Calculated properties

We ran DFT-PBEsol on Mg₂GeSiO₆ [Cc] and found that its conventional cell volume (40 atoms) is 456.0 Å³.

When RuGe [P6/mmm] is calculated with BEEF-vdW, the conventional cell volume is 103.0 Å³, the number of atoms in the cell is 6 and the volume per atom is 17.17 Å³.

We ran DFT-r2SCAN on Mg3Rh3Sb [R-3m] and found that its conventional cell volume (hexagonal axes) is 358.1 Å³ and its number of formula units Z is 3.

We ran DFT-r2SCAN on Rh3PdGa2 [Pmc21] and found that its conventional cell volume is 167.0 Å³ and its number of atoms in the cell is 12.